Computed values

Compound & Symmetry & Theory & Result \\
\hline
PtReN2 & P-6m2 & r2SCAN & volume of the conventional unit cell (Z = 1) 44.48 Å³ \\
Cs$_{2}$KBiCl$_{6}$ & #14 & r²SCAN+rVV10 & cell volume 692.2 Å³; number of atoms in the cell 20 \\